Simulation summary

Ta2Ti2ZnCu2O12 (P1); r2SCAN+U; largest site-resolved magnetic moment 0.70 μ_B; magnetic polarization J 0.00 T; E(lowest non-FM order) − E(FM) -1 meV per magnetic atom
Ru2PdO4 (Pmn2_1); r2SCAN meta-GGA; largest site-resolved magnetic moment 1.03 μ_B; magnetic polarization J 0.00 T; magnitude of the spin polarisation of the Fermi-level density of states 0.00 %; E(lowest non-FM order) − E(FM) -42 meV per magnetic atom
VAcO3 (C2/c); HSE06 hybrid DFT; largest site-resolved magnetic moment 1.48 μ_B; magnetic polarization J 0.00 T; E(lowest non-FM order) − E(FM) -36 meV per magnetic atom
MnTi3 (Fm-3m); optB86b-vdW (remark: the magnetic order is undecided); largest site-resolved magnetic moment 0.90 μ_B; magnetic polarization J 0.32 T; magnitude of the spin polarisation of the Fermi-level density of states 14 %; E(lowest non-FM order) − E(FM) -2 meV per magnetic atom
AuCu4PO4 (P1); r2SCAN+rVV10 (remark: the magnetic order is undecided); largest site-resolved magnetic moment 0.70 μ_B; magnetic polarization J 0.02 T; magnitude of the spin polarisation of the Fermi-level density of states 15 %; E(lowest non-FM order) − E(FM) -10 meV per magnetic atom
La16C (P3m1); r2SCAN+rVV10; largest site-resolved magnetic moment 0.19 μ_B; magnetic polarization J 0.00 T; magnitude of the spin polarisation of the Fermi-level density of states 10 %; E(lowest non-FM order) − E(FM) 37.3 meV per magnetic atom
Ir6RuV (Immm); r2SCAN meta-GGA; largest site-resolved magnetic moment 0.77 μ_B; magnetic polarization J 0.04 T; magnitude of the spin polarisation of the Fermi-level density of states 4 %; E(lowest non-FM order) − E(FM) 27.5 meV per magnetic atom
OsCoNb (Imma); r2SCAN meta-GGA; largest site-resolved magnetic moment 1.65 μ_B; magnetic polarization J 0.46 T; magnitude of the spin polarisation of the Fermi-level density of states 7 %; E(lowest non-FM order) − E(FM) 40.9 meV per magnetic atom